Computed values

Ca2NiZn in R3m / r2SCAN+rVV10 / mean Bader basin volume (Ca): 24.6 Å³ / mean Bader basin volume (Ni): 30.4 Å³ / mean Bader basin volume (Zn): 25.7 Å³
Sc4Pd2ZnAl in R-3m / r2SCAN / mean Bader basin volume (Sc): 11.6 Å³ / mean Bader basin volume (Pd): 27.8 Å³ / mean Bader basin volume (Zn): 23.1 Å³ / mean Bader basin volume (Al): 22.9 Å³
C₆H₁₂N₄OS in P-1, No. 2 / r2SCAN+rVV10 / mean Bader basin volume (C): 8.4 Å³ / mean Bader basin volume (H): 5.1 Å³ / mean Bader basin volume (O): 16.1 Å³ / mean Bader basin volume (N): 13.6 Å³ / mean Bader basin volume (S): 29.4 Å³
C11H14Cl2N2Sn in P-1 / r2SCAN+rVV10 / mean Bader basin volume (N): 13.3 Å³ / mean Bader basin volume (H): 6.2 Å³ / mean Bader basin volume (Sn): 14.1 Å³ / mean Bader basin volume (C): 11.0 Å³ / mean Bader basin volume (Cl): 33.6 Å³